Computed values

Formula; Space group; Case; Functional; Remark; Result
cubic U₄Ru₇B₆; Im3̄m; -; DFT-r2SCAN; -; volume 13.5 Å³/atom
spinel ZnSc₂S₄; -; 300 K; DFT-r2SCAN; -; "cubic forces at classical thermal displacements percent of harmonic 19; four phonon percent of heat carrying phonons scattering 6; tunnelling percent of conductivity 4"
monoclinic Ti₈Al₂Sn₃N₄; Pm; -; DFT-r2SCAN; -; net magnetic moment 0.00 μB/atom
orthorhombic MnNi₃; Pmmm; -; DFT-r2SCAN; -; "unscreened plasma energy of free electrons 5.86 eV; least unscreened plasma energy over polarisations 5.50 eV; plasmonic quality −ε1/ε2 at 633 nm 0.17; sunlight absorbed by an opaque piece 36 %; daylight through a 10 nm film 20 %; width of hyperbolic range 0.00 eV"
trigonal Bi₂STeCl₂; P3m1; uniaxially strained by +1% along [0001]; HSE06+D3; -; calculated smallest direct gap 1.693 eV
alpha-Ge; -; vacancy–indium complex (V_Ge–In_Ge); DFT-HSE06; another spin is within 0.1 eV; net spin moment (charge -1) 0 μB
orthorhombic ZrTi₂Ge; Cmcm; -; DFT-r2SCAN; -; volume 18.1 Å³/atom
monoclinic LaZrF₇; P2₁; -; DFT-r2SCAN; -; "powder d 0.07 pm/V; largest d with pump and harmonic polarised alike 0.12 pm/V; Miller ratio 0.038 pm/V"
Ca2LaInSi; I4mm; -1.5% biaxial strain in the (001) plane; DFT-PBEsol; -; "density of states within about 0.2 eV of the Fermi level 0.991 states/eV per atom; energy relative to the unstrained cell 3.266 meV/atom; mean in-plane stress, positive in tension -1.236 GPa"
orthorhombic NiRu₂Al₃; Pmma; -; DFT-r2SCAN; -; "root-mean-square Fermi velocity 6.14 10⁵ m/s; plasma frequency along a 5.03 eV; plasma frequency along b 3.80 eV; plasma frequency along c 4.45 eV"
tetragonal BaZrN₂; P4/nmm; (001) surface plane; DFT-r2SCAN; -; surface ionization energy 2.20 eV
tetragonal CaGeO₃; I4₁/a; germanium interstitial; r2SCAN with HSE06 band edges; further charges may be stable; emission width at 300 K (electron capture at charge +3) 0.69 eV
hexagonal ZrReSi; P6̄2m; -; DFT-r2SCAN; -; "lowest optical vibration at Γ 138 cm⁻¹; highest vibration at Γ, without the longitudinal shift 434 cm⁻¹"
tetragonal ordered Hf₀.₂₅Ti₀.₇₅Fe; P4/mmm; -; DFT-r2SCAN; -; "unscreened plasma energy of free electrons 3.19 eV; lowest plasmon 10.26 eV; sunlight absorbed by an opaque piece 45 %; daylight through a 10 nm film 12 %; width of hyperbolic range 0.00 eV; mean interband ε2 from 800 to 2500 nm 20"
tetragonal CoNiGa₂; P4/mmm; -; DFT-r2SCAN; -; "site moments (Co) 1.10 μB; site moments (Ni) 0.18 μB"
tetragonal CaPd₅Au₂; I4/mmm; -; DFT-r2SCAN; -; "reflectance (450 nm) 51 %; reflectance (550 nm) 52 %; reflectance (633 nm) 57 %; reflectance (650 nm) 58 %"
glassy B₂₆Fe₇₄; -; -; DFT-r2SCAN; a learned potential made the glass; "density 7.238 g/cm³; mean coordination 12.05; mean bond length 2.437 Å; formation energy -0.011 eV/atom"
monoclinic Sc₂V₄Ga₃N₃; C2/c; -; DFT-r2SCAN; -; "mean Bader charge (Sc) 1.62 e; mean Bader charge (V) 1.19 e; mean Bader charge (Ga) -0.87 e; mean Bader charge (N) -1.79 e"
tetragonal W₃S₂; I4/mmm; -; rVV10; -; volume 17.2 Å³/atom
hexagonal CrV₂WN₄; P6̄m2; +3% strain along [0001], no Poisson relaxation; DFT-PBEsol; -; "density of states within about 0.2 eV of the Fermi level 0.554 states/eV per atom; energy relative to the unstrained cell 20.00 meV/atom; uniaxial stress, positive in tension 24.45 GPa"
cubic MgTiFe₄; F4̄3m; uniaxially strained by +1% along [111]; r2SCAN+rVV10; doubtful; "density of states within about 0.2 eV of the Fermi level 0.972 states/eV per atom; spin polarisation near the Fermi level -66.31 %; largest spin moment on one atom 2.514 μB; orbital moment of the most magnetic element 0.047 μB; energy relative to the unstrained cell 0.759 meV/atom; uniaxial stress, positive in tension 1.995 GPa"
monoclinic LiNb₃O₈; Cm; at p = 8 GPa; DFT-PBEsol; -; "lowest optical phonon at the zone centre (negative if imaginary) 73.13 cm⁻¹; mean electronic relative permittivity 4.972; long-wavelength refractive index (mean over directions) 2.230"
monoclinic Sc₅Zr₄N₁₀; C2/m; -; DFT-r2SCAN; -; "nearest neighbours (Sc–N) 2.15 Å; nearest neighbours (Zr–N) 2.15 Å"
trigonal Hf₂NiCu₃In₂; P3m1; -; DFT-r2SCAN; -; "electrons per atom (filled shells, Hf 5d) 3.2; band centre from the Fermi level (filled shells, Hf 5d) -2.44 eV; electrons per atom (filled shells, Ni 3d) 8.8; band centre from the Fermi level (filled shells, Ni 3d) -2.00 eV; electrons per atom (filled shells, Cu 3d) 9.7; band centre from the Fermi level (filled shells, Cu 3d) -3.59 eV"
cubic Ba₂SrSeO₆; Fm3̄m; oxygen interstitial; r2SCAN with HSE06 band edges; further charges may be stable; "zero phonon line (electron capture at charge -1) 1.01 eV; relaxation energy (electron capture at charge -1) 0.92 eV; mean phonon energy (electron capture at charge -1) 46 meV; lower bound on the Huang Rhys factor (electron capture at charge -1) 19.9; classical barrier to nonradiative capture (electron capture at charge -1) 0.00 eV"
MgRu3Sb3; P1; -; r2SCAN+rVV10; -; formation energy -0.19 eV/atom
CaRuO4; Pbcn; at 600 K; DFT-r2SCAN; -; "lattice thermal conductivity within one 100 nm grain (a) 1.3 W/(m K); lattice thermal conductivity within one 100 nm grain (b) 1.2 W/(m K); lattice thermal conductivity within one 100 nm grain (c) 1.9 W/(m K)"
cubic Sm₄MgRh; F4̄3m; -; DFT-r2SCAN; -; "electrons per atom (filled shells, Sm 5d) 2.2; band centre from the Fermi level (filled shells, Sm 5d) -1.36 eV; electrons per atom (filled shells, Rh 4d) 8.4; band centre from the Fermi level (filled shells, Rh 4d) -2.63 eV"
GeRuS; Pmn21; -; r2SCAN with spin–orbit coupling; The undoped crystal's own electrons and holes change the coefficient by 10 μV/K or more up to 10¹⁸ per cm³ at 600 K and up to 10¹⁹ at 900 K, and the second set's often at heavier doping and lower temperature too. Those values, of which some even have their sign reversed, hang on the gap, and on giving electrons and holes the same relaxation time. r2SCAN usually makes a gap too narrow. HSE06 gives these bands a gap of 1.34 eV; "undoped Seebeck coefficient with scattering by density of states (600 K) 24 μV/K; undoped Seebeck coefficient with scattering by density of states (900 K) -67 μV/K"
YbTa2B6; P6/mmm; -; DFT-r2SCAN; -; "field gradient Vzz (Ta) 4.49 ×10²¹ V/m²; field gradient's asymmetry (Ta) 0.00; quadrupole coupling size (Ta) 344 MHz; highest NQR line (Ta) 73.8 MHz"
SrCO₃(001)/SnWO₄(100); -; -; r2SCAN+rVV10; -; "work of separation 0.57 J/m²; shortest distance across 2.25 Å; interface dipole -2.19 eV"
SrAuZnGe2; I-4m2; -; DFT-r2SCAN; -; "field gradient Vzz (Sr) 0.47 ×10²¹ V/m²; field gradient's asymmetry (Sr) 0.00; quadrupole coupling size (Sr) 3.49 MHz; highest NQR line (Sr) 0.582 MHz; field gradient Vzz (Zn) -2.99 ×10²¹ V/m²; field gradient's asymmetry (Zn) 0.00"